Compound & Symmetry & Theory & Remark & Result \\
\hline
GeFe2O4 & Fd-3m & DFT-PBEsol & other calculations of this phase find no net moment & magnetic moment per formula unit 8.00 μB \\
BaScCo3 & P3m1 & DFT (r2SCAN) & the magnetic order is undecided & total magnetic moment 4.04 μB per formula unit \\
Co6N & P-31m & DFT-PBEsol & another spin order may be lower & net magnetisation 7.96 μB per formula unit \\
Ba2MoCrO6 & I4/mmm & PBE+U & other calculations of this phase find no net moment & total magnetic moment per formula unit 2.0 μB \\
La8Co4In & C2/m & DFT (r2SCAN) & - & M_tot per f.u. 0.56 μ_B \\
Na9Ag3BiNb3O16 & R3m & DFT (r2SCAN) & - & total magnetic moment per formula unit 0.00 μB \\
BaIrAlO6 & P-31m & DFT (r2SCAN) & doubtful & total spin moment 0.29 μB per formula unit \\
CoFe7B4 & Cmm2 & revPBE & another spin order may be lower & total magnetic moment per formula unit 13.27 μB \\
GdRu3B2 & P6/mmm & DFT (r2SCAN) & - & M_tot per f.u. 6.50 μ_B \\
Ag2Ta4O11 & R-3c & hybrid DFT (HSE06) & - & magnetic moment per formula unit 0.00 μB \\
YGaAl & P-6m2 & DFT (r2SCAN) & - & magnetic moment 0.00 μB per formula unit \\
Th5GeSe4 & Immm & DFT (r2SCAN) & - & net magnetisation 0.00 μB per formula unit \\
Sr8Co8O23 & I4/mmm & DFT (r2SCAN) & the magnetic order is undecided & magnetic moment 17.87 μB per formula unit \\
Mn3Fe3Sn2 & Pm & DFT-PBEsol & another spin order may be lower & M_tot per f.u. 11.11 μ_B \\
TiCrP8 & C2 & AM05 & another spin order may be lower & total magnetic moment 0.53 μB per formula unit \\
Fe2RuAl3 & P4/mmm & DFT (r2SCAN) & - & magnetic moment 0.00 μB per formula unit \\